Computed values

Compound & Space group & Theory & Remark & Result \\
\hline
1L-HfS2/1L-SnSe & - & r²SCAN+rVV10 & unreliable, as it has next to no gap & binding energy per unit area 18.34 meV/Å^2; interfacial distance 3.256 Å; interface dipole barrier 0.527 eV \\
AlSbSeCl4 & I-4 & r²SCAN+rVV10 & - & aluminum 3p occupation number per atom 1.5; antimony 5s occupation number per atom 1.9; band center ε_5s − E_VBM of occupied Sb states -7.37 eV; antimony 5p occupation number per atom 2.3; selenium 4p occupation number per atom 4.3; band center ε_4p − E_VBM of occupied Se states -1.82 eV \\